Calculated properties

La5Ni2Au5 [C2/m] by DFT-r2SCAN → volume per atom 25 Å³/atom
Ag2HfWO6 [R-3] by DFT-PBEsol → volume per atom 12 Å³/atom
RaHfO3 [Pm-3m] by DFT-r2SCAN → volume per atom 15 Å³/atom
Be15TlGe16P32 [P-4] by DFT-r2SCAN → volume per atom 18 Å³/atom
Mn4Cu2Au2N [I4/mmm] by DFT-r2SCAN → volume per atom 14 Å³/atom
Sr2MgAg3In4 [P-4m2] by DFT-r2SCAN → volume per atom 26 Å³/atom
ZrNiSi [I4/mmm] by DFT-r2SCAN → volume per atom 15 Å³/atom
LaTa5N4 [C2/m] by DFT-r2SCAN → volume per atom 14 Å³/atom
InYScAl [F-43m] by rSCAN → volume per atom 23 Å³/atom
FrCsAgInCl6 [F-43m] by r²SCAN+D3(BJ) → volume per atom 29 Å³/atom
AcPdSi3 [I4mm] by DFT-r2SCAN → volume per atom 19 Å³/atom
FeAlGe [P4/nmm] by DFT-PBEsol → volume per atom 14 Å³/atom
Ce3Mg2Pt3Ga [Amm2] by DFT-r2SCAN → volume per atom 22 Å³/atom
NiPt [R-3m], under biaxial strain of +2.25% in the (10-10) plane by CHGNet 0.3.0 (machine-learned potential) → volume per atom 14 Å³/atom
La5Ga2 [C2/c], spin-unpolarized by DFT-r2SCAN → volume per atom 31 Å³/atom
CoGeNS2 [P21] by r²SCAN+rVV10 → volume per atom 17 Å³/atom